Computed values

At the DFT (r2SCAN) level, monoclinic Pd₁₉Ge₁₂ [No. 5] shows a resistivity–mean free path product along the worst axis of 32.5 ×10⁻¹⁶ Ω m².
At the DFT (r2SCAN) level, orthorhombic Au₄Ga₂Sn [No. 65] shows a reflectance at 450 nm of 73 %, a reflectance at 550 nm of 74 %, a reflectance at 633 nm of 79 % and a reflectance at 650 nm of 79 %.
At the vdW-DF3-opt2 level, sperrylite (PtAs₂) shows an a-axis lattice constant of 6.029 Å. In experiments on it, a = 5.968 Å (pyrite, 298 K, X-ray diffraction).
At the DFT (r2SCAN) level, orthorhombic La₃InSi [No. 42] shows a magnetic moment of 0.16 μ_B/atom.
At the DFT (r2SCAN) level, hexagonal YCo₃Ni₂ [No. 191] (spins up-up-down) shows a density of states within about 0.2 eV of the Fermi energy of 0.825 states/eV per atom, a spin polarization around the Fermi energy of -32.82 % and a highest spin magnetic moment among all atomic sites of 1.789 μ_B.
At the DFT (r2SCAN) level, orthorhombic Rb₂Ni₂PtS₄ [No. 69] shows an energy above the convex hull of 10 meV atom⁻¹, a cohesion energy of 4.01 eV per atom, a theoretical density of 4.86 g/cm^3 and a spin-orbit-corrected formation energy per atom of -0.859 eV per atom.
According to DFT (r2SCAN), orthorhombic CuRhGeS₄ [No. 74] has an EFG Vzz (Cu) of -0.153 ×10²¹ V/m², an electric field gradient asymmetry η at the copper nucleus of 0.14, a Cu quadrupolar coupling constant CQ (absolute value) of 0.813 MHz, a frequency of the uppermost Cu NQR line of 0.408 MHz, an EFG Vzz (Rh) of -2.61 ×10²¹ V/m² and an electric field gradient asymmetry η at the rhodium nucleus of 0.92.
According to r2SCAN+rVV10, P21/m HfTe3(001) on P4/nmm WO3(001) has a minimum atom–atom distance between film and substrate of 3.12 Å and an interface dipole of -1.90 eV.
At the r2SCAN+rVV10 with HSE06 band edges level, a fluorine-for-chlorine substitution (F_Cl) in orthorhombic C₁₃H₁₁ClCuN₃ [No. 36] (in equilibrium with the phases into which the crystal would decompose) shows a defect formation energy at mid-gap of 0.41 eV.
At the DFT (r2SCAN) level, monoclinic ordered CaHf₀.₅Zr₀.₅O₃ [No. 14] (at 300 K) shows an upper cut-off frequency enclosing 50% of the integrated spectral thermal conductivity κ(ω) of 64 cm^-1 and an upper cut-off frequency enclosing 90% of the integrated spectral thermal conductivity κ(ω) of 256 cm^-1.
At the hybrid DFT (HSE06) level, a nitrogen-for-oxygen substitution (N_O) in triclinic Mg₂B₂O₅ (site 2i at 0.06 0.86 0.3) shows a transition level ε(+/0) measured down from the CBM of 7.09 eV, a transition level ε(0/-) measured from the VBM of 2.59 eV and a transition level ε(0/-) measured down from the CBM of 4.59 eV.
At the DFT (r2SCAN) level, Ga2Te2Se [Cm] (remark: doubtful: it includes the strain energy of another functional's geometry) shows a heat of formation of -0.40 eV per atom.
According to DFT (r2SCAN), monoclinic Cs₂RbAuC₄N₄ [No. 9] has a heat of formation of -0.28 eV per atom.
According to DFT (r2SCAN), triclinic TaSeO₅ [No. 1] has a calculated Eg (nonpolar reference) of 0.55 eV.
At the r2SCAN with HSE06 band edges level, a vacancy on the oxygen sublattice (V_O) in monoclinic YOF [No. 14] (in the growth that favours it most) (remark: further charges may be stable) shows a defect formation energy at mid-gap of -0.43 eV.
At the DFT (r2SCAN) level, a barium-for-indium substitution (Ba_In) in amorphous InGaZnO (atomic ratio In:Ga:Zn:O = 14.3:14.3:14.3:57.1) (mean over sites, Fermi level at the valence band's top, against bcc Ba and tetragonal In) (remark: the same calculation in HSE06 failed its lab check; a learned potential made the glass) shows a formation energy for q = 0 of -0.21 eV and a formation energy for q = -1 of 0.12 eV.